Simulation summary

MgGe$_{3}$O$_{6}$ [#149] / HSE / theoretical energy gap 4.1 eV
MgCdTe2 [P-4m2], at 1.5 GPa / GGA-PBEsol / theoretical energy gap 1.5 eV
Ba$_{5}$VN$_{5}$ [#12] / HSE / theoretical energy gap 0.4 eV
WMo2SnS8 [Pm], sheet, 1 layer / LDA / theoretical energy gap 0.0 eV
ordered Rb$_{0.5}$K$_{0.5}$CaSb [#99] / HSE / theoretical energy gap 2.2 eV
CaLaZnTaO$_{6}$ [#8] / HISS+SOC / theoretical energy gap 6.4 eV
LaZnAl [#186], at the lattice parameters of LaZnIn / HSE / theoretical energy gap 0.0 eV
C5H11CuNO7S [P21] / r²SCAN+rVV10 / theoretical energy gap 1.6 eV